compound; space group; theory; remark; result
triclinic CaSi4O9; P-1; r²SCAN; -; "hole self-trapping energy 1.40 eV; depth of the in-gap state of the self-trapped hole 3.07 eV; O-centered hole polaron level depth 3.07 eV"
monoclinic Ga2Si2O7; C2/c; r²SCAN; -; "hole self-trapping energy 0.96 eV; depth of the in-gap state of the self-trapped hole 2.41 eV; O-centered hole polaron level depth 2.41 eV"
monoclinic ZnBe2S3; Cc; r²SCAN; no self-trapped carrier was found; hole self-trapping energy 0.00 eV